DFT results

crystal, space group, theory, remark, result
Sc2GaN3, C2/c, PET-OMat-S+D3(BJ) (machine-learned potential), -, conventional cell volume (Z = 4) 258.1 Å³
RuCoNiGe6, No. 5, MACE-MPA-0 (machine-learned potential), -, volume of the unit cell 289.4 Å³; number of atoms in the cell 18
CaAu, No. 62, DFT-r2SCAN, -, volume of the unit cell 200.8 Å³; number of atoms in the cell 8
BaLa2In2S7, No. 55, r2SCAN+D4, -, volume of the unit cell 589.7 Å³; number of formula units Z 2; volume per atom 24.57 Å³
Mo2RuCo, No. 123, DFT-r2SCAN, -, cell volume V (4 atoms) 54.58 Å³
TaRu3, No. 221, DFT-r2SCAN, -, unit cell volume 58.28 Å³; number of atoms in the cell 4; volume per atom 14.57 Å³
YGaCu2Te4, P2/m, PET-OMat-S (machine-learned potential), -, cell volume V (8 atoms) 219.3 Å³
Bi3SbSeTe5, No. 8, GFN1-xTB (tight binding), -, unit cell volume 589.7 Å³; number of formula units Z 2
Nb4SnC3, No. 194, DFT-r2SCAN, -, cell volume (Z = 2) 216.3 Å³; volume per atom 13.52 Å³
Cs2MnI4, No. 11, DFT-PBE, -, cell volume 726.7 Å³; number of atoms in the cell 14; volume per atom 51.91 Å³
β-scandium, -, DFT-PBEsol, -, volume of the conventional unit cell 47.28 Å³; number of atoms in the cell 2
Mn2FeSn, No. 216, DFT-PBEsol, doubtful, unit cell volume 207.9 Å³; number of atoms in the cell 16